DFT results

MACE-MPA-0 (machine-learned potential) predicts that β-Y2Si2O7 [C2/m, No. 12] has a volume of the unit cell (22 atoms) of 296.0 Å³.
vdW-DF2 predicts that Heusler Co2VGa has a volume of the unit cell of 204.3 Å³ and a number of formula units Z of 4.
DFT (PBE) gives niobium vanadium oxide (NbV3O8) [Cmmm, No. 65] a volume of the unit cell (24 atoms) of 252.7 Å³.
DFT-LDA gives intermetallic RhCu3 [Pmmm, No. 47] a volume of the unit cell of 46.66 Å³ and a number of atoms in the cell of 4.
DFT (PBEsol) predicts that manganese beryllium silicide (MnBe2Si) [R3m, No. 160] has a volume of the unit cell (hexagonal axes, 12 atoms) of 121.2 Å³.
r2SCAN meta-GGA predicts that manganese selenide (MnSe) [P4/nmm, No. 129] has a volume of the unit cell of 99.00 Å³ and a number of atoms in the cell of 4.
r2SCAN meta-GGA predicts that intermetallic AuNiCo6In4 [P3m1, No. 156] has a volume of the unit cell (12 atoms) of 177.8 Å³.
r2SCAN meta-GGA predicts that yttrium zinc aluminum silicide (YZnAlSi) [Pmmm, No. 47] has a volume of the unit cell (Z = 1) of 72.92 Å³ and a volume per atom of 18.23 Å³.
MACE-MPA-0 (machine-learned potential) gives La2Fe4AsPN2 [Amm2] a volume of the unit cell of 280.2 Å³ and a number of atoms in the cell of 20.
r2SCAN+rVV10 gives lanthanum iridium silicide (La2IrSi3) [C2221, No. 20] a volume of the unit cell of 513.8 Å³ and a number of formula units Z of 4.
PET-OMat-S (machine-learned potential) predicts that yttrium titanium silicide (YTiSi) [P4/nmm, No. 129] has a volume of the unit cell (Z = 2) of 123.4 Å³.
r2SCAN meta-GGA predicts that Mn2CoB4 [Pmmm] has a volume of the unit cell (Z = 2) of 111.6 Å³.
r2SCAN+rVV10 predicts that bismuth scandium sulfide (BiSc3S6) [P21/m, No. 11] has a volume of the unit cell (Z = 2) of 414.8 Å³.
r2SCAN meta-GGA gives spinel ZnSc2S4 a volume of the unit cell (56 atoms) of 1154 Å³.
MACE-MPA-0 (machine-learned potential) predicts that ordered Cd0.5Zn0.5S [R3m, No. 160] has a volume of the unit cell (hexagonal axes, 12 atoms) of 277.6 Å³.
DFT (PBEsol) gives InGa2Sc3N6 [Amm2] a volume of the unit cell of 304.8 Å³, a number of formula units Z of 2 and a volume per atom of 12.70 Å³.
DFT (PBEsol) gives titanium hydride (TiH) [Cccm, No. 66] a volume of the unit cell of 151.5 Å³, a number of formula units Z of 8 and a volume per atom of 9.470 Å³.
PBEsol+D3(BJ) predicts that RbZnSeH [R-3m, No. 166] has a volume of the unit cell (hexagonal axes) of 516.5 Å³ and a number of atoms in the cell of 24.
PET-OMAD-S (machine-learned potential) gives zirconium platinum silicide (ZrPtSi) [Pnma, No. 62] a volume of the unit cell (12 atoms) of 192.6 Å³.
SOGGA gives barium strontium indium oxide (BaSr2InO) [P4/mmm, No. 123] a volume of the unit cell of 142.9 Å³ and a number of formula units Z of 1.
r2SCAN+rVV10 predicts that RuPoBr6 [C2, No. 5] has a volume of the unit cell (Z = 2) of 491.0 Å³.
r2SCAN+rVV10 gives lanthanum nickel antimonide (La2NiSb) [Pnma, No. 62] a volume of the unit cell of 441.3 Å³ and a number of formula units Z of 4.
r2SCAN+U gives lithium cobalt titanium oxide (LiCoTiO4) [Imma, No. 74] a volume of the unit cell of 272.4 Å³ and a number of atoms in the cell of 28.
optB88-vdW gives lead selenide (PbSe2) [I4/mcm, No. 140] a volume of the unit cell of 344.9 Å³ and a number of atoms in the cell of 12.